We ran r²SCAN on Al$_{4}$SiC$_{2}$ (P2$_{1}$/c, #14) and found that its mass per unit volume is 2.88 g/cm^3, its E$_{hull}$ (compound itself excluded from the hull) is 74 meV per atom, its cohesion energy is 4.98 eV per atom and its N(E$_{F}$) is 0.16 per eV per atom.

We ran r²SCAN on Be7C2N2 (I4/mmm) and found that its mass per unit volume is 2.26 g/cm^3 and its cohesion energy is 5.32 eV per atom.

When MgSnSe2 (P4/mmm) (3 + 3 superlattice) is calculated with PBEsol, the mass per unit volume is 5.278 g/cm^3, the ⟨d$_{NN}$⟩ is 2.746 Å, the a-axis lattice constant is 4.084 Å, the unit-cell parameter c is 17.03 Å, the mean Sn–neighbor distance (6 nearest neighbors) is 2.924 Å and the mean Mg–neighbor distance (6 nearest neighbors) is 2.820 Å.

When HfCoSn (F-43m, #216) (no spin) is calculated with r²SCAN, the mass per unit volume is 10.50 g/cm^3, the cohesion energy is 5.11 eV per atom and the N(E$_{F}$) is 1.804 per eV per atom.

When Sr$_{3}$Sc$_{2}$O$_{6}$ (I4/mmm, #139) is calculated with r²SCAN, the mass per unit volume is 4.51 g/cm^3, the E$_{hull}$ (compound itself excluded from the hull) is 35 meV per atom and the cohesion energy is 6.14 eV per atom.

When CrB$_{31}$N$_{32}$ (Imm2, #44) is calculated with r²SCAN+rVV10, the mass per unit volume is 2.41 g/cm^3 and the cohesion energy is 6.81 eV per atom.

When Rb$_{3}$TlRe$_{4}$Se$_{10}$ (R3, #146) is calculated with r²SCAN+rVV10, the mass per unit volume is 6.23 g/cm^3, the E$_{hull}$ (compound itself excluded from the hull) is 29 meV per atom and the cohesion energy is 4.26 eV per atom.

We ran r²SCAN on Ti$_{2}$Fe$_{7}$Al$_{2}$Si (Immm, #71) and found that its mass per unit volume is 6.77 g/cm^3, its E$_{hull}$ (compound itself excluded from the hull) is 110 meV per atom, its cohesion energy is 4.74 eV per atom and its N(E$_{F}$) is 0.18 per eV per atom.